- HgIn(CO3)2 [R-3]: DFT (r2SCAN) net magnetic moment 0.00 μB per formula unit
- Fe3SbAs2O12 [P21/c]: r2SCAN+U net magnetic moment 0.00 μB per formula unit
- Fe3Co2Pd [P4/mmm, no. 123]: r2SCAN+rVV10 (remark: another spin order may be lower) net magnetic moment 13.07 μB per formula unit
- Mg4NiO4(OH)2 [P-3m1, no. 164]: r2SCAN+U+rVV10 (remark: the magnetic order is undecided) net magnetic moment 2.00 μB per formula unit